Crystal & Space group & Functional & Optical transition energy (median) [eV] \\
\hline
rutile SnO2 & P4_2/mnm & r²SCAN & 9.589 \\
trigonal Na2TeF6 & P312 & r²SCAN & 8.524 \\
HgCN2 & P21/c & r²SCAN+rVV10 & 6.625 \\